First-principles data

Compound  Symmetry  Method  Remark  Magnetic moment [μB/formula unit]
Mn₂ScMoO₆  R3, rhombohedral  r²SCAN+U  -  1.0
rock-salt mercury telluride  Fm-3m, cubic  r²SCAN+rVV10  -  0.00
TaV2C  Cmcm  r²SCAN+rVV10  -  0.00
CoNiInSb  Pmma  PBEsol+SOC  another spin order may be lower  0.65
Mg3Co2O6  C2/m  r2SCAN  -  0.00
Ti2WCr3  P4/mmm  PBEsol+SOC  another spin order may be lower  1.47
Ni₁₄PdCu  Amm2, orthorhombic  r2SCAN  -  10.30
CrOs₃  Pm-3m, cubic  r2SCAN  -  0.00
LiCaMgSiN₃  C2/m, monoclinic  r²SCAN+rVV10  -  0.00
BaCaMn₄Bi₄  Pm, monoclinic  r²SCAN+rVV10  not the ground state  16.98
Sr₂Ru₇O₁₈  P-1, triclinic  r2SCAN  -  0.00
GdNiSb  P6₃/mmc, hexagonal  r2SCAN  -  7.15
RbLaSe₂  R-3m, rhombohedral  PBE  -  0.00
Rb₃TmF₆  Fm-3m, cubic  r2SCAN  4f moments left out  0.00
Rh3NiAl2  P4/mmm  r2SCAN  another spin order may be lower  1.88
TaPdB  Cmcm, orthorhombic  r2SCAN  -  0.00
SrCaN  R3m  optB86b-vdW  -  0.00
niobium tetraiodide (NbI₄)  Cmc2₁, orthorhombic  r²SCAN+D4  -  0.00
ScIr₆P₄  P-6, hexagonal  r2SCAN  -  0.00
Fe2CoNi3  P2/m  optPBE-vdW  another spin order may be lower  8.89
Mn₃Al₂Ge  Cmmm, orthorhombic  rVV10  other calculations of this phase find no net moment  6.54
Mn₂₃B₆  Fm-3m, cubic  r2SCAN  the magnetic order is undecided  6.64
L21 MnRh₂Al  -  r²SCAN+SOC  other calculations of this phase find no net moment  4.35
Ca₇CdHf₁₂O₃₂  Cm, monoclinic  r2SCAN  -  0.00